Formula, Symmetry, Method, Formation energy [eV atom⁻¹]
ScPtAu2 intermetallic, "P4/mmm, no. 123", PBEsol, -0.67
MoAg4 intermetallic, "I4/mmm, no. 139", PET-MAD-S 1.6 (machine-learned potential), 0.29